Computed values

## orthorhombic Hf2ZrNi4Ge2Si2 in Immm
GGA-PBEsol results
unit cell volume: 310.6 Å³
number of atoms in the cell: 22
volume per atom: 14.12 Å³

## BaAgCu in P-6m2
r²SCAN results
unit cell volume (Z = 1): 81.66 Å³
volume per atom: 27.22 Å³

## cubic ZrRuPdIn in F-43m
r²SCAN results
unit cell volume (Z = 4): 276.5 Å³

## tetragonal TaNbN in P4/nmm
GGA-PBE results
unit cell volume: 79.49 Å³
number of atoms in the cell: 6

## bcc elemental iron in Im-3m
GGA-PBE results
unit cell volume: 22.97 Å³
number of atoms in the cell: 2

## monoclinic HgFe2Br8 in C2/m
r²SCAN+U+rVV10 results
unit cell volume: 687.7 Å³
number of atoms in the cell: 22

## In in Fm-3m
GGA-PBE results
unit cell volume (4 atoms): 110.1 Å³

## BaSrSi4 in P-3m1
r²SCAN+rVV10 results
unit cell volume: 145.1 Å³
number of formula units Z: 1